1. BaMgScF7 (space group P21/c): DFT-HSE06 lattice thermal conductivity along the a axis at 300 K from the Boltzmann transport equation with HSE06 1.12 W/(m K), κ_ph,b (300 K, HSE06 BTE) 1.36 W/(m K), c-axis κ_l at T = 300 K obtained by solving the BTE at the HSE06 level 1.41 W/(m K), phonon mean-free-path at a normalised accumulated thermal conductivity of 0.5 at 300 K (Peierls–Boltzmann equation, HSE06) 7.6 nm, isotopically pure mean κ_L at 300 K (HSE06, BTE) 1.30 W/(m K), four-phonon scattering rate normalized to the total rate for heat-carrying phonons at 300 K (BTE at the HSE06 level) 12.0 %
2. V2CaO5 (space group Pmmn): DFT-HSE06 (remark: without scattering by spins) lattice thermal conductivity along the a axis at 300 K from the Boltzmann transport equation with HSE06 7.00 W/(m K), κ_ph,b (300 K, HSE06 BTE) 5.86 W/(m K), c-axis κ_l at T = 300 K obtained by solving the BTE at the HSE06 level 3.61 W/(m K), isotopically pure mean κ_L at 300 K (HSE06, BTE) 5.52 W/(m K), maximum directional lattice thermal conductivity κ_lat at T = 300 K (BTE with HSE06 force constants) 7.00 W/(m K)